| Crystal | Space group | System | Functional | Remark | Result |
|---|---|---|---|---|---|
| VGe₂ | Pnma | - | DFT-HSE06 | - | volume 15.0 Å³/atom |
| Au₇Zn₂Ga | C2/c | - | DFT-r2SCAN | - | d_NN(Au–Ga) 2.61 angstrom; d_NN(Au–Zn) 2.64 angstrom |
| TlInBr₃ | R3 | Hg substituting for In (site 2 of 2), 1 in every 6 substituted | AM05 | doubtful: the moment doesn't fit the electron count, so bands are partly filled on this k-mesh | total spin magnetic moment of the cell 0.555 μ_B; largest on-site spin moment 0.126 μ_B |
| PdRhTe₃ | Cmc2₁ | - | DFT-r2SCAN | - | optical reflectivity R at 450 nm 50 %; optical reflectivity R at 550 nm 50 %; optical reflectivity R at 633 nm 48 %; optical reflectivity R at 650 nm 48 % |
| RbCu₂SnF₈ | P-1 | - | DFT-r2SCAN | - | d_NN(Cu–F) 1.95 angstrom; d_NN(Sn–F) 1.97 angstrom; d_NN(Rb–F) 2.81 angstrom |
| Hf₂ZrPt₄Sb₄ | I-42m | Ge substituting for Sb, site multiplicity 4, Wyckoff letter e, coordinates 0 0 0.27 | DFT-HSE06 | - | ε(0/1−) − E_v 0.02 eV; E_c − ε(0/1−) 1.45 eV |
| CsRbThSnS₄ | P2/m | - | DFT-PBEsol | doubtful | reciprocal of the direction-averaged inverse hole effective mass 0.541 m_e |
| CaRe₄BeB₃ | Pc | - | a learned potential, on a structure that the potential relaxed and DFT didn't | - | volume of the MLFF-optimized structure without DFT optimization 13.06 Å³/atom; formation energy from a machine-learning potential on its own relaxed structure without DFT relaxation -0.145 eV/atom; ML-potential decomposition energy (negative if stable, structure relaxed by the potential and not by DFT) 150 meV atom⁻¹ |
| Sr₂CrF₈ | C2/m | - | DFT-HSE06 | - | calculated band gap 3.01 eV |
| Fe₂As | P4/nmm | - | LAK | in its own antiferromagnetic order | net spin moment 0.00 μB/atom |
| Cu₂MoTe₅ | P-1 | - | r2SCAN+rVV10 | - | volume 26.8 Å³/atom |
| ScPtPd₂ | P4/mmm | P = 15 GPa | HISS | - | density of states N(E) averaged over approximately E_F ± 0.2 eV 0.387 states/eV per atom; Fermi-surface average of v_F 6.077 10⁵ m/s |
| TiPt₃Se₈ | P-3m1 | - | r2SCAN+SOC | - | density of states N(E) averaged over approximately E_F ± 0.4 eV 0.229 states/eV per atom |
| Ag₂CdGeS₄ | I-42m | - | r2SCAN with spin–orbit coupling | The undoped crystal's own electrons and holes change the coefficient by 10 μV/K or more up to 10¹⁸ per cm³ at 900 K, and the second set's often at heavier doping and lower temperature too. Those values hang on the gap, and on giving electrons and holes the same relaxation time. r2SCAN usually makes a gap too narrow. HSE06 gives these bands a gap of 1.63 eV | intrinsic a-axis conductivity normalised by the relaxation time τ at 600 K 0.00072 ×10¹⁸ per Ω m s; intrinsic a-axis conductivity normalised by the relaxation time τ at 900 K 0.030 ×10¹⁸ per Ω m s; relaxation-time-normalized electrical conductivity of the undoped crystal parallel to the c axis at 600 K 0.00061 ×10¹⁸ per Ω m s; relaxation-time-normalized electrical conductivity of the undoped crystal parallel to the c axis at 900 K 0.025 ×10¹⁸ per Ω m s |
| delafossite AgScO2 | R-3m | - | DFT-r2SCAN | - | volume 13.8 Å³/atom |
| zircon-type TbAsO₄ | - | electron carriers | r2SCAN with spin–orbit coupling | - | maximum S²σ/τ at 300 K 2.8 ×10¹⁰ W/(m K² s); maximum S²σ/τ at 600 K 7.7 ×10¹⁰ W/(m K² s); maximum S²σ/τ at 900 K 14 ×10¹⁰ W/(m K² s) |
| K₆FeCl₈ | Immm | - | DFT-HSE06 | - | magnitude of the largest Fe magnetic moment within atomic spheres 3.66 μ_B |
| LiNi₃O₄ | C2/m | (010) surface | r2SCAN+U+rVV10 | - | surface energy γ 1.18 J/m2 |
| Zr₅Ge₃N | P6₃/mcm | B substituting for N, 1 in every 4 substituted | r2SCAN+SOC | doubtful: it includes the strain energy of another functional's geometry | energy of substitution 2.80 eV |
| Tl₃CeBr₆ | P2₁/c | - | r2SCAN+U | - | d_NN(Ce–Br) 2.92 angstrom; d_NN(Tl–Br) 3.27 angstrom |
| TbIr3B2 | P6/mmm | - | DFT-HSE06 | - | intrinsic a-axis conductivity normalised by the relaxation time τ at 300 K 270 ×10¹⁸ per Ω m s; intrinsic a-axis conductivity normalised by the relaxation time τ at 600 K 270 ×10¹⁸ per Ω m s; intrinsic a-axis conductivity normalised by the relaxation time τ at 900 K 260 ×10¹⁸ per Ω m s; relaxation-time-normalized electrical conductivity of the undoped crystal parallel to the c axis at 300 K 570 ×10¹⁸ per Ω m s; relaxation-time-normalized electrical conductivity of the undoped crystal parallel to the c axis at 600 K 590 ×10¹⁸ per Ω m s; relaxation-time-normalized electrical conductivity of the undoped crystal parallel to the c axis at 900 K 610 ×10¹⁸ per Ω m s |
| Ca₂Bi₁₀O₁₇ | Cm | - | r2SCAN+rVV10 shifted to the HSE06 gap | - | calculated onset–gap separation (E_onset − E_gap) 0.28 eV; absorption threshold for vertical transitions at α = 10 μm⁻¹ 3.44 eV; direct-transition absorption coefficient α(589 nm) 0.00 per μm; ideal PCE at 0.5 μm absorber thickness (direct transitions only) 14.3 % |
| Y₅SiBi₄ | I4/m | - | r2SCAN+rVV10 | - | d_NN(Y–Si) 2.93 angstrom; d_NN(Y–Bi) 3.11 angstrom |
| Ca4Nb2O9 | P21/c | Ca on Nb's site, site 4e at 0.33 0.51 0.16 | r2SCAN with HSE06 band edges | - | number of unpaired electrons in the +3 charge state 0.00; number of unpaired electrons in the +2 charge state 1; number of unpaired electrons in the +1 charge state 0.00; number of unpaired electrons in the -1 charge state 0.00; number of unpaired electrons in the -3 charge state 0.00 |
| NbSe₃ | P2₁/m | - | r2SCAN+rVV10 | - | NN Se–Se separation 2.57 angstrom; d_NN(Nb–Se) 2.64 angstrom |
| amorphous La₂O₃/Al₂O₃-doped SiO₂ (12 mol% La₂O₃ and 7.8 mol% Al₂O₃) | - | - | r2SCAN+rVV10 | a learned potential made the glass | isochoric specific heat capacity from harmonic phonons at 500 K 0.723 J/g·K; isochoric specific heat capacity from harmonic phonons at 600 K 0.765 J/g·K |
| La₃Au₃Sb₄ | I-43d | - | r2SCAN+rVV10 | - | bulk modulus B 82 GPa |
| Y6Ni2Sb | Immm | - | DFT-r2SCAN | - | 4d-projected electron count per Y site in the occupied bands 2.1; DOS-weighted average of E − E_F over occupied Y 4d states -1.62 eV; 3d-projected electron count per Ni site in the occupied bands 8.9; DOS-weighted average of E − E_F over occupied Ni 3d states -2.02 eV; 5s-projected electron count per Sb site in the occupied bands 1.5; DOS-weighted average of E − E_F over occupied Sb 5s states -10.00 eV |
| Ba₂PdO₃ | Immm | - | r2SCAN+rVV10 | - | elastic shear modulus 49 GPa; Young's modulus 126 GPa |
| La₂NiVO₆ | R-3 | P = 3 GPa | r2SCAN+rVV10 | - | volume 11.5 Å³/atom |
| Nb2WMo | P4/mmm | - | MACE-MPA-0 (machine-learned potential) | without LO-TO splitting | highest optical phonon frequency at Γ 256 cm⁻¹ |
| CaY₃Ir | P2₁/m | - | DFT-r2SCAN | - | crystal density 5.43 g/cm³ |